Simulation summary

Ti3VCrN5 (space group R3m, rhombohedral), biaxially strained by +2% in the (0001) plane, cell otherwise fixed by HSE06 hybrid DFT => computed band gap 0.00 eV
Ca5SeS4 (space group C2/m), F on Se's site by DD-RSH-CAM => charge-state transition level (+/0) referenced to the VBM 3.95 eV, charge-state transition level (+/0) under the CBM 0.05 eV
Ga2O3, vacancy-mediated O self-diffusion, β-phase, 2+ charge state by RPA+ on r2SCAN's orbitals (remark: not checked against measurements) => migration barrier for a nearest-neighbor hop of 2.61 Å 1.67 eV
Gd3AlO (space group Pm-3m, cubic) by r2SCAN meta-GGA => ΔH_f -1.43 eV atom⁻¹
Nb5WMo4 (space group P4/mmm, tetragonal) by r2SCAN meta-GGA => volume-normalized absorption cross section of a small nanosphere in water (400–700 nm) 12 μm²/μm³, volume-normalized absorption cross section of a small nanosphere in water (700–1350 nm) 3.8 μm²/μm³
La2US5 (space group Pnma, orthorhombic) by r2SCAN meta-GGA => saturation magnetisation μ_0M_s 0.12 T
Gd3BiO3 (100) on a BaSnO3 (100) substrate, lattice match 2 by r2SCAN+rVV10 => work of separation per unit area 1.93 J m⁻², minimum distance across the interface d_min 2.31 Å, dipole-induced potential shift at the interface -0.342 eV
Ti (10-10)/CaB2O4 (001) stack, lattice match 3 by r2SCAN+rVV10 with HSE06 band edges (remark: this method failed a lab check: a barrier's change between two metals on one substrate) => electron Schottky barrier 2.20 eV, hole Schottky barrier 5.02 eV
Na2NiO2 (space group Cmc21, orthorhombic) by r2SCAN+U and r2SCAN => wavenumber of the most intense Raman band 484 cm^-1, area percentage of the strongest Raman peak 15, scattering efficiency of the strongest Raman line 56 ×10⁻⁹ per cm per sr, total Raman efficiency S_tot 370 ×10⁻⁹ per cm per sr, mean ε_∞ 3.70
Zr2GeSb (space group R-3m, rhombohedral) by r2SCAN meta-GGA => magnitude of C_Q(Ge) 1.38 MHz, highest nuclear quadrupole resonance frequency of germanium 0.229 MHz, V_zz(Sb) -2.31 ×10²¹ V/m², EFG asymmetry parameter η at the Sb site 0.00, magnitude of C_Q(Sb) 30.3 MHz, highest nuclear quadrupole resonance frequency of antimony 9.10 MHz
Hf2TiPt3Zn3 (023) (space group Cmcm, orthorhombic) by r2SCAN meta-GGA => γ_surf 1.88 J m⁻²
AgZn4Ga (space group C2/c, monoclinic) by r2SCAN meta-GGA => intraband plasma frequency 6.83 eV, Fermi-surface rms average of v_F 10.7 ×10⁵ m/s, figure of merit ρ_0λ 12.2 ×10⁻¹⁶ Ω m², smallest intraband plasma frequency 6.23 eV, highest plasma frequency ω_p in any direction 7.77 eV, ρλ along the most favorable axis 9.75 ×10⁻¹⁶ Ω m²
Sb4Te3Se6 (space group P-3m1, trigonal) by HSE06 hybrid DFT => computed band gap 0.56 eV
Lu2S3 (space group P21/m) by DFT (PBEsol) => volume per atom 23.5 Å^3/atom
α-YbH2 by r2SCAN meta-GGA => computed band gap 0.38 eV
RbCeSnSe3 (space group P21/m, monoclinic) by r2SCAN+rVV10 => net magnetization 0.17 μB/atom